We ran optB86b-vdW on MoWPt8 in P4/m and found that its cell volume is 152.8 Å³ and its number of formula units Z is 1.
We ran DFT (LDA) on Te in Pm-3m and found that its cell volume is 31.41 Å³, its number of atoms in the cell is 1 and its volume per atom is 31.41 Å³.
We ran DFT (r2SCAN) on monoclinic B8P2As2Bi3Sb in Pm and found that its cell volume (16 atoms) is 259.1 Å³ and its volume per atom is 16.19 Å³.
When Pt6GeSb in I4mm is calculated with DFT-PBE, the cell volume is 265.0 Å³, the number of formula units Z is 2 and the volume per atom is 16.56 Å³.
We ran r2SCAN+rVV10 on monoclinic C13H11Cl2N2Sb in P2_1/m and found that its cell volume (Z = 2) is 648.4 Å³.
When rhombohedral Be6ScC4 in R-3m is calculated with DFT (r2SCAN), the cell volume (hexagonal axes, Z = 3) is 258.1 Å³.
We ran DFT (r2SCAN) on trigonal SnMnCr3V in P3m1 and found that its cell volume (6 atoms) is 92.46 Å³.
We ran r2SCAN+U on orthorhombic CrBaF5 in P2_12_12_1 and found that its cell volume (28 atoms) is 390.6 Å³.
We ran DFT (r2SCAN) on orthorhombic HfYNO2 in I2_12_12_1 and found that its cell volume (Z = 4) is 259.5 Å³.
We ran DFT-PBE on cubic OsCa2H6 in Fm-3m and found that its cell volume is 380.5 Å³ and its number of atoms in the cell is 36.
When Cs2La2AsS2 in R-3m is calculated with optB86b-vdW, the cell volume (hexagonal axes, Z = 3) is 792.8 Å³.
We ran r2SCAN+rVV10 on TbInSiO5 in C2/c and found that its cell volume is 816.6 Å³, its number of formula units Z is 8 and its volume per atom is 12.76 Å³.
We ran r2SCAN+D3(BJ)-ATM on monoclinic Ba2Si3O8 in P2_1 and found that its cell volume (52 atoms) is 808.5 Å³.
When tetragonal ZnRb2SiTe4 in I-42m is calculated with DFT (r2SCAN), the cell volume (16 atoms) is 549.6 Å³.
We ran DFT (r2SCAN) on rhombohedral Mo2TaTi2 in R-3m and found that its cell volume (hexagonal axes) is 246.2 Å³ and its number of formula units Z is 3.
We ran DFT-PBEsol on FeNbO4 in Cmmm (remark: not the ground state) and found that its cell volume is 132.2 Å³ and its number of formula units Z is 2.